PBEsol predicts that Ag3PdZn2Si4 (C2) has a volume of the conventional unit cell of 339.7 Å³ and a number of atoms in the cell of 20.

r2SCAN predicts that Ra3SrCa2Se3Te3 (Cm) has a volume of the conventional unit cell (Z = 2) of 888.3 Å³.

TPSS predicts that Ta2W3C2N3 (Pm) has a volume of the conventional unit cell (Z = 1) of 105.6 Å³.

SCC-DFTB (tight binding) gives 2H-silver a unit cell volume of 38.59 Å³ and a number of atoms in the cell of 2.

r2SCAN predicts that Ga₂PtRu (P4/mmm, tetragonal) has a unit-cell volume (4 atoms) of 56.00 Å³ and a volume per atom of 14.00 Å³.

PET-OMat-S (machine-learned potential) predicts that YFe2B2 (I4/mmm) has a volume of the conventional unit cell of 122.6 Å³, a number of atoms in the cell of 10 and a volume per atom of 12.26 Å³.

r2SCAN gives GaPtSi (P4/nmm, tetragonal) a conventional cell volume (6 atoms) of 99.72 Å³ and a volume per atom of 16.62 Å³.

r2SCAN+U predicts that FeBi₂NaO₆ (R3, rhombohedral) has a conventional cell volume (hexagonal axes, Z = 3) of 388.8 Å³.

GFN1-xTB (tight binding) predicts that SiGe (P2₁, monoclinic) has a unit-cell volume of 255.1 Å³, a number of formula units Z of 6 and a volume per atom of 21.26 Å³.

r2SCAN gives manganese dioxide (P4₂/m, tetragonal) a unit-cell volume (Z = 6) of 247.1 Å³ and a volume per atom of 13.73 Å³.

PBEsol gives Sc2HfO5 (Cmc21) a volume of the conventional unit cell (32 atoms) of 423.5 Å³.

PBE predicts that NbMnB (P-62m) has a volume of the unit cell of 100.2 Å³ and a number of atoms in the cell of 9.

r2SCAN gives CuAg₂PS₄ (Fmm2, orthorhombic) a volume of the conventional unit cell of 637.7 Å³, a number of formula units Z of 4 and a volume per atom of 19.93 Å³.

optB88-vdW predicts that Sr₂OTe (P4/nmm, tetragonal) has a unit cell volume of 219.1 Å³ and a number of formula units Z of 2.

HSEsol predicts that Zn₄SeS₃ (Pmn2₁, orthorhombic) has a unit cell volume of 320.5 Å³, a number of formula units Z of 2 and a volume per atom of 20.03 Å³.

PBEsol predicts that Cu₂CaS₂ (P3̄m1, trigonal) has a unit-cell volume of 82.56 Å³ and a number of atoms in the cell of 5.

MACE-MPA-0 (machine-learned potential) gives Pb₂ZrSnO₇ (C2, monoclinic) a volume of the unit cell (22 atoms) of 324.5 Å³.

HSE06 gives PbZnTi₂ (P4/mmm, tetragonal) a conventional cell volume (4 atoms) of 70.95 Å³.

HSE06 gives SnSi₃CGe₃ (P3m1, trigonal) a unit cell volume of 159.0 Å³ and a number of atoms in the cell of 8.

PBEsol predicts that Nb₂Hf₃S₁₀ (I4/mmm, tetragonal) has a unit-cell volume of 560.0 Å³ and a number of atoms in the cell of 30.

MEAM (force field) predicts that CoFe₁₄Mn (Cmmm, orthorhombic) has a unit-cell volume (32 atoms) of 375.3 Å³.

r2SCAN gives Pb4CCl4 (I4/mmm) a unit cell volume (Z = 2) of 455.0 Å³.

r2SCAN predicts that Al₃Ni₄La₂Si (P4̄m2, tetragonal) has a volume of the unit cell of 172.2 Å³ and a number of formula units Z of 1.

LDA predicts that FeSi-type ruthenium monosilicide has a conventional cell volume (Z = 4) of 101.6 Å³.

r2SCAN gives Cu2Ga2Se3S (C2) a conventional cell volume (16 atoms) of 335.4 Å³.

SevenNet-l3i5+D3(BJ) (machine-learned potential) gives α-lithium nitride a unit cell volume of 42.42 Å³ and a number of atoms in the cell of 4.

HSE06 predicts that Ag5ZnP (P4/mmm) has a cell volume V of 125.2 Å³ and a number of formula units Z of 1.

r2SCAN predicts that SnGa₄Sb₂Te (I4̄2m, tetragonal) has a cell volume V of 470.3 Å³ and a number of atoms in the cell of 16.

r2SCAN+rVV10 gives wolframite InTaO4 (P2/c) a unit-cell volume (Z = 2) of 143.9 Å³.

PBEsol gives strontium stannate (R3̄, rhombohedral) a conventional cell volume (hexagonal axes) of 438.6 Å³ and a number of atoms in the cell of 30.

r2SCAN predicts that Fe₂P₃O₁₀Cl (C2, monoclinic) has a cell volume of 494.7 Å³ and a number of formula units Z of 2.

PBE gives Zn₈Fe₄Tm (Fmm2, orthorhombic) a cell volume of 762.3 Å³ and a number of atoms in the cell of 52.